DFT results

We ran r²SCAN on CoP$_{3}$Si$_{3}$ (P2$_{1}$, monoclinic) and found that its rms displacement of P along the a axis at 298 K is 0.064 angstrom, its root-mean-square displacement of phosphorus atoms along b at 298 K is 0.064 angstrom and its P c-axis RMS displacement at 298 K is 0.063 angstrom.
We ran r²SCAN on CaAu$_{2}$O$_{4}$ (calcium gold oxide) (I4$_{1}$/a, tetragonal) and found that its Ca c-axis RMS displacement at 298 K is 0.089 angstrom, its √⟨u_⊥c²⟩ of Ca at 298 K is 0.083 angstrom, its Au c-axis RMS displacement at 298 K is 0.058 angstrom, its √⟨u_⊥c²⟩ of Au at 298 K is 0.065 angstrom, its O c-axis RMS displacement at 298 K is 0.073 angstrom and its √⟨u_⊥c²⟩ of O at 298 K is 0.085 angstrom.
We ran r2SCAN+rVV10 on Bi$_{3}$STe$_{2}$ (P$\bar{3}$m1, trigonal) and found that its Bi c-axis RMS displacement at 298 K is 0.141 angstrom, its √⟨u_⊥c²⟩ of Bi at 298 K is 0.118 angstrom, its Te c-axis RMS displacement at 298 K is 0.111 angstrom, its √⟨u_⊥c²⟩ of Te at 298 K is 0.101 angstrom, its S c-axis RMS displacement at 298 K is 0.127 angstrom and its √⟨u_⊥c²⟩ of S at 298 K is 0.108 angstrom.
When intermetallic LiCaBi (Pnma, orthorhombic) is calculated with r2SCAN+rVV10, the rms displacement of Li along the a axis at 298 K is 0.156 angstrom, the root-mean-square displacement of lithium atoms along b at 298 K is 0.126 angstrom, the Li c-axis RMS displacement at 298 K is 0.127 angstrom, the rms displacement of Ca along the a axis at 298 K is 0.106 angstrom, the root-mean-square displacement of calcium atoms along b at 298 K is 0.110 angstrom and the Ca c-axis RMS displacement at 298 K is 0.119 angstrom.
We ran r²SCAN on intermetallic Ni$_{2}$In$_{3}$ (P$\bar{3}$m1, trigonal) and found that its Ni c-axis RMS displacement at 298 K is 0.081 angstrom, its √⟨u_⊥c²⟩ of Ni at 298 K is 0.092 angstrom, its In c-axis RMS displacement at 298 K is 0.083 angstrom and its √⟨u_⊥c²⟩ of In at 298 K is 0.088 angstrom.
When C8H10CoN4O6S2 (P-1) is calculated with r2SCAN+rVV10, the rms displacement of Co along the a axis at 298 K is 0.135 angstrom, the root-mean-square displacement of cobalt atoms along b at 298 K is 0.129 angstrom, the Co c-axis RMS displacement at 298 K is 0.093 angstrom, the rms displacement of C along the a axis at 298 K is 0.118 angstrom, the root-mean-square displacement of carbon atoms along b at 298 K is 0.112 angstrom and the C c-axis RMS displacement at 298 K is 0.094 angstrom.
We ran r²SCAN on M'-erbium orthotantalate and found that its rms displacement of O along the a axis at 298 K is 0.074 angstrom, its root-mean-square displacement of oxygen atoms along b at 298 K is 0.076 angstrom and its O c-axis RMS displacement at 298 K is 0.076 angstrom.
When Sr$_{2}$YFeO$_{5}$ (strontium yttrium iron oxide) (Cmc2$_{1}$, orthorhombic) is calculated with r2SCAN+U, the rms displacement of Fe along the a axis at 298 K is 0.064 angstrom, the root-mean-square displacement of iron atoms along b at 298 K is 0.071 angstrom, the Fe c-axis RMS displacement at 298 K is 0.083 angstrom, the rms displacement of O along the a axis at 298 K is 0.082 angstrom, the root-mean-square displacement of oxygen atoms along b at 298 K is 0.086 angstrom and the O c-axis RMS displacement at 298 K is 0.097 angstrom.
When NaBa$_{3}$PaO$_{6}$ (sodium barium protactinium oxide) (R$\bar{3}$c, rhombohedral) is calculated with r²SCAN, the O c-axis RMS displacement at 298 K is 0.108 angstrom and the √⟨u_⊥c²⟩ of O at 298 K is 0.118 angstrom.
We ran r²SCAN on AlCNSi (P3m1, trigonal) and found that its Al c-axis RMS displacement at 298 K is 0.057 angstrom, its √⟨u_⊥c²⟩ of Al at 298 K is 0.054 angstrom, its Si c-axis RMS displacement at 298 K is 0.051 angstrom, its √⟨u_⊥c²⟩ of Si at 298 K is 0.050 angstrom, its C c-axis RMS displacement at 298 K is 0.058 angstrom and its √⟨u_⊥c²⟩ of C at 298 K is 0.055 angstrom.
When chalcopyrite AlGaN$_{2}$ is calculated with r²SCAN, the Ga c-axis RMS displacement at 298 K is 0.058 angstrom, the √⟨u_⊥c²⟩ of Ga at 298 K is 0.057 angstrom, the Al c-axis RMS displacement at 298 K is 0.057 angstrom, the √⟨u_⊥c²⟩ of Al at 298 K is 0.057 angstrom, the N c-axis RMS displacement at 298 K is 0.061 angstrom and the √⟨u_⊥c²⟩ of N at 298 K is 0.060 angstrom.
When CuInSiSe4 (I-4) is calculated with r2SCAN+rVV10, the Cu c-axis RMS displacement at 298 K is 0.130 angstrom, the √⟨u_⊥c²⟩ of Cu at 298 K is 0.136 angstrom, the In c-axis RMS displacement at 298 K is 0.118 angstrom, the √⟨u_⊥c²⟩ of In at 298 K is 0.108 angstrom, the Si c-axis RMS displacement at 298 K is 0.096 angstrom and the √⟨u_⊥c²⟩ of Si at 298 K is 0.105 angstrom.